r2SCAN meta-GGA predicts that CCoNiY2 (P4/mmm) has an E_form of -0.29 eV atom⁻¹. r2SCAN meta-GGA gives CoCu7 (Fm-3m) an E_form of 0.07 eV atom⁻¹. r2SCAN meta-GGA gives Ge3Ta2Zr3 (P6_3/mcm) an E_form of -0.74 eV atom⁻¹. DFT (PBEsol) gives AuSe3SrY (P2_1/m) an E_form of -1.49 eV atom⁻¹. optPBE-vdW predicts that Ag5IrNi6 (Immm) (remark: doubtful: it includes the strain energy of another functional's geometry) has an E_form of 0.28 eV atom⁻¹. SCAN predicts that F6RbTa (Fm-3m) has an E_form of -3.45 eV atom⁻¹. HSE06 hybrid DFT predicts that IrNiSi (P4_2/mmc) has an E_form of -0.59 eV atom⁻¹. r2SCAN meta-GGA predicts that InLa3MnS7 (P6_3) has an E_form of -1.93 eV atom⁻¹.